First-principles data

Compound & Space group & Method & Result \\
\hline
AlB2PAs2 & P3m1 & DFT (r2SCAN) & unit cell volume (6 atoms) 95.55 Å³ \\
CrAg₂Ge₈Te₁₁ & P1 & DFT (r2SCAN) & unit cell volume 580.6 Å³; number of formula units Z 1; volume per atom 26.39 Å³ \\
Ga₂CdGeN₄ & I4̄2m & DFT (r2SCAN) & cell volume V (Z = 2) 195.5 Å³; volume per atom 12.22 Å³ \\
SnAl₂MgO₆ & P3̄m1 & r2SCAN+D3(BJ) & cell volume V (Z = 1) 110.4 Å³ \\